rhombohedral LaMnO3 / DFT-r2SCAN / total spin moment: 4.0 μB/formula unit
LiBaCl3 (space group Pnma) / r2SCAN0 / total magnetic moment: 0.00 μB per formula unit
ScAl(BO3)2 (space group R-3) / DFT-r2SCAN / magnetic moment per formula unit: 0.00 μB
Cr3Si-type Mo3Al / DFT-r2SCAN / magnetic moment per formula unit: 0.00 μB